First-principles data

Calculations on electron carriers in GeSbTe3 (R-3) with HSE06+SOC yield a maximum power factor per unit relaxation time (PF/τ) for Seebeck magnitudes ≥ 100 μV/K at 300 K of 1.4 ×10¹⁰ W/(m K² s).
With HSE06+SOC, we obtain for holes in AgMg2GaS4 (I-42m) a (S²σ/τ)_max at T = 300 K of 23 ×10¹⁰ W/(m K² s), a (S²σ/τ)_max at T = 600 K of 33 ×10¹⁰ W/(m K² s) and a (S²σ/τ)_max at T = 900 K of 38 ×10¹⁰ W/(m K² s).
Calculations on hole carriers in Cu2HgSnSeS3 (Cm) with r²SCAN+SOC (remark: The undoped crystal's own electrons and holes change the coefficient by 10 μV/K or more up to 10¹⁹ per cm³ at 300 K, up to 10²⁰ at 600 K and up to 10²⁰ at 900 K, and the second set's often at heavier doping and lower temperature too. Those values, of which some even have their sign reversed, hang on the gap, and on giving electrons and holes the same relaxation time. r2SCAN usually makes a gap too narrow. HSE06 gives these bands a gap of 0.62 eV) yield a (S²σ/τ)_max at T = 300 K of 14 ×10¹⁰ W/(m K² s), a (S²σ/τ)_max at T = 600 K of 40 ×10¹⁰ W/(m K² s) and a (S²σ/τ)_max at T = 900 K of 64 ×10¹⁰ W/(m K² s).
Calculations on electron carriers in PrSF (P4/nmm) with r²SCAN+SOC yield a (S²σ/τ)_max at T = 300 K of 3.1 ×10¹⁰ W/(m K² s), a (S²σ/τ)_max at T = 600 K of 8.7 ×10¹⁰ W/(m K² s) and a (S²σ/τ)_max at T = 900 K of 16 ×10¹⁰ W/(m K² s).
With HSE06+SOC, we obtain for electron carriers in Sr4Sn4O11 (P1) a maximum power factor per unit relaxation time (PF/τ) for Seebeck magnitudes ≥ 100 μV/K at 300 K of 12 ×10¹⁰ W/(m K² s).
Calculations on electron carriers in yttrium oxycyanamide (P-3m1) with r²SCAN+SOC yield a maximum power factor per unit relaxation time (PF/τ) for Seebeck magnitudes ≥ 100 μV/K at 300 K of 4.1 ×10¹⁰ W/(m K² s) and a maximum power factor per unit relaxation time (PF/τ) for Seebeck magnitudes ≥ 100 μV/K at 600 K of 21 ×10¹⁰ W/(m K² s).
With r²SCAN+SOC, we obtain for hole carriers in PbSb2O6-type calcium metaantimonate (P-31m) a (S²σ/τ)_max at T = 300 K of 18 ×10¹⁰ W/(m K² s), a (S²σ/τ)_max at T = 600 K of 27 ×10¹⁰ W/(m K² s) and a (S²σ/τ)_max at T = 900 K of 29 ×10¹⁰ W/(m K² s).
With r²SCAN+SOC, we obtain for electron carriers in potassium tetrafluoroscandate (C2/m) a (S²σ/τ)_max at T = 300 K of 6.0 ×10¹⁰ W/(m K² s), a (S²σ/τ)_max at T = 600 K of 8.4 ×10¹⁰ W/(m K² s) and a (S²σ/τ)_max at T = 900 K of 12 ×10¹⁰ W/(m K² s).
With HSE06+SOC, we obtain for hole carriers in ordered CuAlTe0.5Se1.5 (C2) a maximum power factor per unit relaxation time (PF/τ) for Seebeck magnitudes ≥ 100 μV/K at 300 K of 8.5 ×10¹⁰ W/(m K² s).
With HSE06+SOC, we obtain for hole carriers in ordered CdTe0.75Se0.25 (Pmm2) a (S²σ/τ)_max at T = 300 K of 5.9 ×10¹⁰ W/(m K² s), a (S²σ/τ)_max at T = 600 K of 16 ×10¹⁰ W/(m K² s) and a (S²σ/τ)_max at T = 900 K of 27 ×10¹⁰ W/(m K² s).
Calculations on hole carriers in BaZnPF (P4/nmm) with HSE06+SOC yield a (S²σ/τ)_max at T = 300 K of 18 ×10¹⁰ W/(m K² s), a (S²σ/τ)_max at T = 600 K of 38 ×10¹⁰ W/(m K² s) and a (S²σ/τ)_max at T = 900 K of 52 ×10¹⁰ W/(m K² s).
Calculations on hole carriers in luzonite-type In0.75Ga0.25As (P-43m) with HSE06+SOC yield a (S²σ/τ)_max at T = 300 K of 7.3 ×10¹⁰ W/(m K² s), a (S²σ/τ)_max at T = 600 K of 27 ×10¹⁰ W/(m K² s) and a (S²σ/τ)_max at T = 900 K of 56 ×10¹⁰ W/(m K² s).